Calculated properties

Cd1 Mg2 S2 Se1 (space group Cmc21) was studied in r²SCAN+rVV10, where its magnetic moment equals 0.00 Bohr magnetons per atom. C8H17N5O5Zn (space group C2) was studied in r²SCAN+rVV10, where its energy above the hull (EAH) equals 160 meV/atom, its E_coh equals 4.36 eV per atom and its calculated density equals 1.81 g/cm³. Br1 Ga1 I2 V1 (space group Cmcm) was studied in HSE, where its calculated band gap equals 2.35 eV. the barium palladium tin selenide BaPd2SnSe4 (space group I-42m) was studied in r²SCAN+rVV10, where its bare plasma frequency ωpl equals 1.79 eV, its rms band velocity at the Fermi level equals 4.11 ×10⁵ m/s, its electrical resistivity times electron MFP equals 66.2 ×10⁻¹⁶ Ω m², its ωp,min equals 1.18 eV, its plasma frequency along the direction where it is highest equals 2.03 eV and its product of resistivity and electron mean free path along the most favourable axis equals 54.1 ×10⁻¹⁶ Ω m². Interstitial H in InSbSe (space group Cm) (in the growth that favours it most) was studied in r²SCAN+rVV10 with HSE06 band edges, where its defect formation energy ΔHD,q (q = +1, EF = EV) equals 0.72 eV and its defect formation energy ΔHD,q (q = -1, EF = EV) equals 2.65 eV. the sodium lithium gold selenide Na2LiAuSe2 (space group Ibam) was studied in r²SCAN, where its energy separation ΔE to the next valence band equals 0.00 eV. Zr8Pd3Au (space group P4/mmm) was studied in r²SCAN, where its interband contribution to ε2 at 0.5 eV equals 43, its interband contribution to ε2 at 0.75 eV equals 52, its interband contribution to ε2 at 1 eV equals 40, its interband contribution to ε2 at 1.25 eV equals 28, its interband contribution to ε2 at 1.5 eV equals 33 and its interband contribution to ε2 at 2 eV equals 27. CaFe2Ga9 (space group P6/mmm) was studied in r²SCAN (remark: metallic, and in good metals electrons carry most of the heat), where its ratio of bulk modulus to shear modulus equals 1.71, its speed of sound (longitudinal) equals 4.76 km s⁻¹, its shear sound velocity equals 2.73 km s⁻¹, its average elastic wave velocity vm equals 3.03 km s⁻¹, its Debye temperature equals 353 K and its theoretical minimum κL equals 0.87 W/(m·K).